Computed values

With r2SCAN, we obtain for a film of Sb on Si(110) an interfacial energy σ of 0.514 J m⁻². With r2SCAN, we obtain for a film of HfW2 on Si(100) an interfacial energy σ of 0.28 J m⁻².